DFT results

formula; space group; case; method; remark; result; experimental value
PbHgSe2; P4/mmm; -; r²SCAN; -; "density of states within about 0.2 eV of the Fermi energy 0.251 states/eV per atom; average band velocity magnitude at EF 6.432 10⁵ m/s"; -
arsenopyrite-type FeAsTe; -; ε_[010] = -1%, uniaxial; GGA-PBEsol; -; theoretical bandgap 0.65 eV; -
Ti2Al; I4/mcm; -; GGA-PBEsol; -; (ρλ)_c 9.229 10⁻¹⁶ Ω m²; -
Rh2S3; Pbcn; -; r²SCAN; -; "E_hull 0.0 meV/atom; cohesive energy 4.57 eV per atom; mass density 6.37 g/cm3"; cohesive energy = 4.61 eV per atom, density = 6.4 g/cm³ (orthorhombic)
Ni3AgCu2Sb2; R3m; -; HSE; -; theoretical bandgap 0.00 eV; -
MnB2S4O16; P21/c; -; r2SCAN+U; -; hole effective mass along the a axis 43 mₑ; -
Fe9Ge; C2/m; (010) surface, 6.0 Å film; GGA-PBEsol; -; "density of states within about 0.2 eV of the Fermi energy 0.951 states/eV per atom; spin polarisation of the electronic states near the Fermi level -30.37 %; highest spin magnetic moment among all atomic sites 2.554 Bohr magnetons"; -
Ti6MnGa2; P-62m; -; r²SCAN; -; "magnitude of the Ga quadrupole coupling constant 42.2 MHz; maximum gallium nuclear quadrupole resonance (NQR) frequency 21.1 MHz"; -
NbPd3Pt4; I4/mmm; -; r²SCAN; -; mean ε2 over 800–2500 nm (interband only, no Drude term) 72; -
spinel Sn3N4(211); Fd-3m; a half-occupied layer of Sn2N4 termination above N, from the bulk band edges; HSE; -; surface electron affinity χ 5.14 eV; -
Y3Al2; P42/mnm; -; r²SCAN; -; magnetic moment per atom 0.00 μB per atom; -
Li2PdTeO6; R3; -; HSE; -; "theoretical smallest direct gap 3.69 eV; theoretical band gap with SOC 3.66 eV; theoretical minimum direct band gap with spin-orbit coupling 3.66 eV"; -
C8H4O4Sn(20-1); C2; H (out of HC) termination above HO (out of HCO), C, C (out of HCO), C (out of HC) and C; r2SCAN+rVV10; -; isotropic surface stress f (tensile positive) 0.2 N/m; -
Zn2Sn3O8; C2/m; holes; HSE06 + spin-orbit coupling; -; "Seebeck coefficient at 900 K and a carrier concentration of 1e+18 cm⁻³ 856 μV K⁻¹; Seebeck coefficient at 900 K and a carrier concentration of 1e+19 cm⁻³ 658 μV K⁻¹; Seebeck coefficient at 900 K and a carrier concentration of 1e+20 cm⁻³ 460 μV K⁻¹; Seebeck coefficient at 900 K and a carrier concentration of 1e+21 cm⁻³ 262 μV K⁻¹"; -
zinc-blende AlAs; F-43m; -; evGW0 from r2SCAN; -; smallest direct gap from eigenvalue self-consistent GW0 3.34 eV; smallest direct gap = 3.14 eV (zincblende, 300 K, transmission)
HgNO2; P21/c; -; the Bethe-Salpeter equation for an X-ray absorption spectrum (on r2SCAN's bands); -; X-ray absorption cross section at the first maximum of the nitrogen K edge from the Bethe–Salpeter equation 7.30 Mb; -
Ti4V2O13; C2/c; -; r2SCAN+rVV10; -; magnetic moment per atom 0.00 μB per atom; -
Y2PS; P4/mmm; -; r²SCAN; -; "volume-specific absorption cross-section σ_abs/V of a small sphere in H₂O (400–700 nm) 13 μm²/μm³; volume-specific absorption cross-section σ_abs/V of a small sphere in H₂O (700–1350 nm) 28 μm²/μm³"; -
CBr2OS; P21/c; -; r2SCAN+D3(BJ); -; static dielectric constant 4.2; -
K4Cu3Br10; I4/mmm; -; r2SCAN+rVV10; "has imaginary modes; without LO-TO splitting"; highest optical phonon frequency at Γ 188 cm-1; -
c-BN(110) on a cubic lanthanum aluminate (110) substrate, fit 3; -; -; r2SCAN+rVV10; -; "work of separation 1.67 J m⁻²; smallest cross-interface atomic separation 1.41 Å; dipole-induced potential shift at the interface 2.10 eV"; -
Zn2Mn(PO4)2; P21/c; -; r2SCAN+U; -; "TN 4.4 K; mean-field estimate of the ordering temperature 6.3 K; Curie–Weiss θ -7.0 K; magnon bandwidth 0.69 meV; maximum magnon propagation speed 0.45 km/s; min. magnon speed 0.16 km/s"; -
HfCo4Sn; F-43m; -; r2SCAN + spin-orbit coupling; -; "orbital magnetic moment of hafnium with spins along the a axis -0.027 Bohr magnetons; orbital magnetic moment of cobalt with spins along the a axis 0.089 Bohr magnetons; orbital magnetic moment of tin with spins along the a axis -0.003 Bohr magnetons"; -
Ca2ZnAs2; Ibam; -; r²SCAN; -; "effective electron mass in the b direction 0.31 mₑ; electron effective mass along [001] 0.66 mₑ; conduction-band effective mass along a 0.79 mₑ"; -